Calculated properties

tetragonal Ti$_3$Bi$_4$O$_{12}$; r2SCAN+D3(BJ); cell volume (38 atoms) 471.8 Å³; volume per atom 12.42 Å³
NbZr$_2$N$_3$ [P$\bar{3}$m1, No. 164]; GGA-PBE; cell volume (Z = 1) 69.93 Å³
Mg2GeSnO6 [Cc]; GGA-PBE; cell volume 529.3 Å³; number of atoms in the cell 40
Cd$_5$PbSe$_6$ [C2/m, No. 12]; GGA-PBEsol; cell volume (Z = 2) 556.6 Å³; volume per atom 23.19 Å³
AuCuHgI4 [P222]; GGA-PBE; cell volume 259.7 Å³; number of formula units Z 1
CaRuIrAs2 [I-4m2]; PET-OMAD-S (machine-learned potential); cell volume (Z = 2) 179.5 Å³
MgSb$_2$ [P2$_1$/m, No. 11]; GGA-PBEsol; cell volume 155.7 Å³; number of atoms in the cell 6
Ti$_4$Fe$_3$CaO$_{12}$ [Im$\bar{3}$, No. 204]; r2SCAN+U; cell volume (40 atoms) 418.4 Å³
ZnCuLaGe$_2$ [I$\bar{4}$m2, No. 119]; AM05; cell volume (10 atoms) 183.3 Å³; volume per atom 18.33 Å³
NaMg2GaTe4 [I-4]; r2SCAN+rVV10; cell volume 537.3 Å³; number of atoms in the cell 16; volume per atom 33.58 Å³
Pb3(AsO4)2 [R-3m]; r2SCAN+rVV10; cell volume (hexagonal axes, Z = 3) 555.4 Å³; volume per atom 14.24 Å³
NiTaB [Cmcm, No. 63]; CHGNet 0.3.0 (machine-learned potential); cell volume 134.9 Å³; number of atoms in the cell 12
PbMoTiC [P6$_3$mc, No. 186]; PET-OMat-S (machine-learned potential); cell volume 125.6 Å³; number of atoms in the cell 8
AlFeHf [Amm2, No. 38]; r²SCAN; cell volume (24 atoms) 375.8 Å³
GeSn$_8$C [R3m, No. 160]; HSE; cell volume (hexagonal axes) 899.3 Å³; number of formula units Z 3; volume per atom 29.98 Å³
LiTaTe2 [P63/mmc]; r²SCAN; cell volume (8 atoms) 182.4 Å³